Calculations on Zn₂Cd₃Se₃STe (space group Cm) (+2% axial strain in the [010] direction) with HSE12s yield a lowest q = 0 optical phonon frequency ν_opt (minus sign if imaginary) of 37.68 cm-1.